C10H14ClMnN5O5 (P-1)
functional: r2SCAN+rVV10
elastic tensor component C24: 6.2 GPa
elastic tensor component C25: 7.9 GPa
elastic tensor component C26: 2.3 GPa
elastic tensor component C34: 3.2 GPa
elastic tensor component C35: 6.0 GPa
elastic tensor component C36: -0.2 GPa

MgZn3S4 (P-43m)
functional: r2SCAN
elastic tensor component C11: 97.7 GPa
elastic tensor component C12: 61.1 GPa
elastic tensor component C44: 42.9 GPa

Ti9In3O2 (C2)
functional: r2SCAN
remark: elastically unstable
elastic tensor component C44: 14.9 GPa
elastic tensor component C55: 63.7 GPa
elastic tensor component C66: 49.3 GPa
elastic tensor component C15: 18.0 GPa
elastic tensor component C25: -22.3 GPa
elastic tensor component C35: 6.7 GPa

ZnV2O4 (I41/a)
functional: r2SCAN+U
elastic tensor component C16: -3.6 GPa

Ni2Ge (Pmmn, orthorhombic)
functional: r2SCAN
elastic tensor component C11: 168 GPa
elastic tensor component C12: 144 GPa
elastic tensor component C13: 166 GPa
elastic tensor component C22: 324 GPa
elastic tensor component C23: 140 GPa
elastic tensor component C33: 331 GPa

CrRhP (Pnma, orthorhombic)
functional: r2SCAN
elastic tensor component C11: 272 GPa
elastic tensor component C12: 122 GPa
elastic tensor component C13: 110 GPa
elastic tensor component C22: 276 GPa
elastic tensor component C23: 144 GPa
elastic tensor component C33: 335 GPa

Ba2GeTe2Se2 (P21/m, monoclinic)
functional: r2SCAN+rVV10
elastic tensor component C44: 18.8 GPa
elastic tensor component C55: 20.3 GPa
elastic tensor component C66: 10.7 GPa
elastic tensor component C15: -11.9 GPa
elastic tensor component C25: 0.6 GPa
elastic tensor component C35: 8.5 GPa

Ba2MgF6 (P-3m1, trigonal)
functional: r2SCAN
elastic tensor component C11: 133 GPa
elastic tensor component C12: 47.0 GPa
elastic tensor component C13: 56.9 GPa
elastic tensor component C33: 126 GPa
elastic tensor component C44: 39.7 GPa
elastic tensor component C14: -7.0 GPa

Cs3Rb2InBr6 (C2/m, monoclinic)
functional: r2SCAN+rVV10
elastic tensor component C11: 36.0 GPa
elastic tensor component C12: 4.9 GPa
elastic tensor component C13: 6.2 GPa
elastic tensor component C22: 23.6 GPa
elastic tensor component C23: 18.1 GPa
elastic tensor component C33: 22.5 GPa

BaCu2F6 (P21/m, monoclinic)
functional: r2SCAN
elastic tensor component C46: 9.3 GPa

Ca2Pd3O8 (R-3m, rhombohedral)
functional: r2SCAN
elastic tensor component C11: 222 GPa
elastic tensor component C12: 106 GPa
elastic tensor component C13: 84.8 GPa
elastic tensor component C33: 176 GPa
elastic tensor component C44: 37.4 GPa
elastic tensor component C14: -10.4 GPa

half-Heusler YNiSb
functional: r2SCAN
elastic tensor component C11: 205 GPa
elastic tensor component C12: 44.8 GPa
elastic tensor component C44: 51.1 GPa

NpS3 (P21/m, monoclinic)
functional: r2SCAN+rVV10
elastic tensor component C11: 86.1 GPa
elastic tensor component C12: 23.6 GPa
elastic tensor component C13: 15.1 GPa
elastic tensor component C22: 104 GPa
elastic tensor component C23: 25.3 GPa
elastic tensor component C33: 38.2 GPa

ZnGa2SeS3 (P1, triclinic)
functional: r2SCAN
elastic tensor component C24: -3.7 GPa
elastic tensor component C25: -0.2 GPa
elastic tensor component C26: 1.6 GPa
elastic tensor component C34: -3.5 GPa
elastic tensor component C35: -3.1 GPa
elastic tensor component C36: 0.1 GPa

Sr2AgAuO4 (C2/m, monoclinic)
functional: r2SCAN
elastic tensor component C46: 8.6 GPa

C20H30MnN16O4S2 (P-1)
functional: r2SCAN+rVV10
elastic tensor component C24: 3.9 GPa
elastic tensor component C25: 0.4 GPa
elastic tensor component C26: 2.6 GPa
elastic tensor component C34: 0.8 GPa
elastic tensor component C35: -1.3 GPa
elastic tensor component C36: 3.0 GPa

La2CoInBi (P4/mmm, tetragonal)
functional: r2SCAN+rVV10
elastic tensor component C11: 82.1 GPa
elastic tensor component C12: 54.6 GPa
elastic tensor component C13: 36.3 GPa
elastic tensor component C33: 173 GPa
elastic tensor component C44: 35.6 GPa
elastic tensor component C66: 30.0 GPa

TiNb2O7 (P1, triclinic)
functional: r2SCAN
elastic tensor component C11: 306 GPa
elastic tensor component C12: 122 GPa
elastic tensor component C13: 99.3 GPa
elastic tensor component C22: 285 GPa
elastic tensor component C23: 79.1 GPa
elastic tensor component C33: 319 GPa

Y3GaS2 (Immm, orthorhombic)
functional: r2SCAN
elastic tensor component C44: 41.8 GPa
elastic tensor component C55: 86.6 GPa
elastic tensor component C66: 39.3 GPa

CaNiGe2 (Cmcm, orthorhombic)
functional: r2SCAN
elastic tensor component C11: 126 GPa
elastic tensor component C12: 57.5 GPa
elastic tensor component C13: 35.3 GPa
elastic tensor component C22: 153 GPa
elastic tensor component C23: 81.8 GPa
elastic tensor component C33: 155 GPa

V4CrMn5 (P4/mmm, tetragonal)
functional: r2SCAN
elastic tensor component C11: 185 GPa
elastic tensor component C12: 47.9 GPa
elastic tensor component C13: 43.2 GPa
elastic tensor component C33: 189 GPa
elastic tensor component C44: 84.2 GPa
elastic tensor component C66: 81.1 GPa

Ba2AgZn2 (C2/m)
functional: r2SCAN
elastic tensor component C11: 35.3 GPa
elastic tensor component C12: 21.3 GPa
elastic tensor component C13: 16.7 GPa
elastic tensor component C22: 33.9 GPa
elastic tensor component C23: 26.2 GPa
elastic tensor component C33: 38.4 GPa

Ti5NiRh4 (P4/mmm, tetragonal)
functional: r2SCAN
remark: elastically unstable
elastic tensor component C11: 190 GPa
elastic tensor component C12: 223 GPa
elastic tensor component C13: 173 GPa
elastic tensor component C33: 236 GPa
elastic tensor component C44: 59.8 GPa
elastic tensor component C66: 61.5 GPa

Sr2GdCu2NbO8 (I4/mcm, tetragonal)
functional: r2SCAN
elastic tensor component C11: 308 GPa
elastic tensor component C12: 105 GPa
elastic tensor component C13: 75.1 GPa
elastic tensor component C33: 204 GPa
elastic tensor component C44: 58.4 GPa
elastic tensor component C66: 107 GPa